AgAu3CuSn3 [P3m1] by PET-OMat-S (machine-learned potential) → conventional cell volume 175.7 Å³, number of atoms in the cell 8
Al3W [I4/mmm] by WC → volume of the conventional unit cell 119.8 Å³, number of atoms in the cell 8
Sc8AsPS4 [Amm2] by r²SCAN → unit cell volume 534.2 Å³, number of atoms in the cell 28
AuLa3Ni8 [R3m] by r²SCAN → volume of the conventional unit cell (hexagonal axes) 556.6 Å³, number of formula units Z 3, volume per atom 15.46 Å³
La5Ag2 [C2/c] by r²SCAN → unit cell volume 927.4 Å³, number of formula units Z 4
Na4O18P6Sn [P1] by r²SCAN+rVV10 → volume of the unit cell (29 atoms) 394.7 Å³
STaTe [R3m] by r²SCAN+D3(BJ) → volume of the conventional unit cell (hexagonal axes, 9 atoms) 206.9 Å³
GdTaO4 [P2/c] by r²SCAN → unit-cell volume (Z = 2) 151.7 Å³
Fr2O9Si3Ti [P63/m] by r²SCANh → volume of the conventional unit cell 443.7 Å³, number of atoms in the cell 30
Gd2RuSn2 [C2/m] by PBE+U → cell volume V (Z = 4) 503.2 Å³
Cs2Pb2S3 [I213] by r²SCAN+rVV10 → unit cell volume (Z = 4) 1142 Å³
AlNbO6Pb2 [Amm2] by LDA → unit cell volume (20 atoms) 236.5 Å³
GaMgPd2 [Fm-3m] by SevenNet-0 (machine-learned potential) → volume of the conventional unit cell (16 atoms) 247.1 Å³, volume per atom 15.44 Å³
IrCu6 [R-3m] by PET-MAD-S 1.6 (machine-learned potential) → volume of the unit cell (hexagonal axes) 252.8 Å³, number of formula units Z 3
Mn2O3 [Pbcn] by r²SCAN+U+rVV10 → cell volume V (Z = 4) 198.8 Å³, volume per atom 9.940 Å³
Co4Fe5Ni [R-3m] by MACE-MPA-0 (machine-learned potential) → unit cell volume (hexagonal axes) 350.5 Å³, number of formula units Z 3, volume per atom 11.68 Å³